Simulation summary

Compound & Space group & Theory & Result \\
\hline
Hf3C2O & P-3m1 & HSE & energy of formation -1.58 eV/atom \\
GaAlIn3Sc3N8 & P2/m, monoclinic & r2SCAN+D3(BJ) & volume 11.1 Å³/atom \\